- Sc$_6$MgIn(101) surface (P4/mmm, #123), terminated by half a plane of ScMg, with 2 Sc beneath: r2SCAN outward relaxation of surface Mg atoms relative to the slab center -0.16 Å, outward relaxation of surface Sc atoms relative to the slab center -0.19 Å
- Y$_3$IrO$_6$(10$\bar{1}$1) surface (R$\bar{3}$, #148), terminated by half a plane of Ir, with O and O beneath: r2SCAN outward relaxation of surface Ir atoms relative to the slab center -0.96 Å
- Ca$_2$Ge$_3$O$_8$(31$\bar{1}$) surface (C2/m, #12), terminated by 2 O, with Ge beneath: r2SCAN outward relaxation of surface O atoms relative to the slab center -0.03 Å
- ErPdSn(10$\bar{1}$0) surface (P$\bar{6}$2m, #189), terminated by half a plane of ErPdSn, with Sn beneath: r2SCAN outward relaxation of surface Pd atoms relative to the slab center -0.24 Å, outward relaxation of surface Er atoms relative to the slab center -0.30 Å, outward relaxation of surface Sn atoms relative to the slab center 0.20 Å
- gersdorffite-P213 (NiAsS), (100) facet, AsS-terminated, with 2 Ni beneath: r2SCAN outward relaxation of surface S atoms relative to the slab center 0.00 Å, outward relaxation of surface As atoms relative to the slab center 0.04 Å
- Ba2FeO3F (P4/nmm), (100) surface, ending in Ba2FeO3F over Ba2FeO3F: r²SCAN+U outward relaxation of surface Fe atoms relative to the slab center -0.11 Å, outward relaxation of surface Ba atoms relative to the slab center -0.08 Å, outward relaxation of surface F atoms relative to the slab center -0.47 Å
- tetragonal TlS(301) surface (I4/mcm, #140), S-terminated, with 2 Tl beneath: r²SCAN+rVV10 outward relaxation of surface S atoms relative to the slab center 0.00 Å
- NiSi$_2$P$_3$(010) surface (Imm2, #44), SiP-terminated, with NiP beneath: r2SCAN outward relaxation of surface P atoms relative to the slab center 0.46 Å, outward relaxation of surface Si atoms relative to the slab center -0.59 Å